First-principles data

1. film of cubic CaF$_{2}$(110) on cubic AlP(110): r2SCAN+rVV10 ideal work of separation (W$_{sep}$) 1.26 J/m2, d$_{min}$ (film–substrate) 1.82 angstrom, interface dipole barrier -3.14 eV
2. film of orthorhombic Pb$_{2}$OClF(010) on orthorhombic Sb$_{2}$S$_{3}$(100): r2SCAN+rVV10 ideal work of separation (W$_{sep}$) 0.22 J/m2, d$_{min}$ (film–substrate) 3.16 angstrom, interface dipole barrier 0.09 eV
3. film of hexagonal WC(11$\bar{2}$0) on orthorhombic SrZnO$_{2}$(001): r2SCAN+rVV10 (remark: this method failed a lab check: work of separation) ideal work of separation (W$_{sep}$) 2.40 J/m2
4. film of cubic NiSi$_{2}$(111) on rhombohedral AlF$_{3}$(0001), fit 2: r2SCAN+rVV10 (remark: this method failed a lab check: work of separation) ideal work of separation (W$_{sep}$) 0.523 J/m2
5. film of tetragonal AlInAs$_{2}$(112) [zincblende (110)] on hexagonal BaAgSb(11$\bar{2}$0): r2SCAN+rVV10 ideal work of separation (W$_{sep}$) 0.740 J/m2, d$_{min}$ (film–substrate) 2.59 angstrom, interface dipole barrier 1.14 eV
6. film of orthorhombic TaB(001) on rhombohedral Sb(0001): r2SCAN+rVV10 ideal work of separation (W$_{sep}$) 1.96 J/m2, d$_{min}$ (film–substrate) 2.31 angstrom, interfacial contact potential -0.56 eV
7. I4/mmm WSi2(110) on Fm-3m Be2C(111): r2SCAN+rVV10 (remark: this method failed a lab check: work of separation) ideal work of separation (W$_{sep}$) 1.49 J/m2
8. film of monoclinic NbTe$_{2}$(20$\bar{1}$) on orthorhombic Ca$_{2}$Ge(001): r2SCAN+rVV10 (remark: this method failed a lab check: work of separation) ideal work of separation (W$_{sep}$) 1.01 J/m2
9. film of hexagonal Sm(0001) on cubic GeTe(111): r2SCAN+rVV10 (remark: this method failed a lab check: work of separation) ideal work of separation (W$_{sep}$) 2.28 J/m2
10. P4/mmm CoPt(001) on I4/mmm In(110): r2SCAN+rVV10 ideal work of separation (W$_{sep}$) 2.80 J/m2, d$_{min}$ (film–substrate) 2.68 angstrom, interfacial contact potential 1.15 eV
11. film of tetragonal Ba$_{2}$ZnN$_{2}$(001) on tetragonal Ca$_{4}$P$_{2}$O(001): r2SCAN+rVV10 ideal work of separation (W$_{sep}$) 0.79 J/m2, d$_{min}$ (film–substrate) 2.38 angstrom, interface dipole barrier -1.80 eV
12. W(110)/W-terminated W$_{2}$B(001): r2SCAN+rVV10 separation work 6.50 J/m2, min(W$_{sep}$, 2γ_metal) 6.50 J/m2, contact angle 49 degrees, interface spacing 2.26 angstrom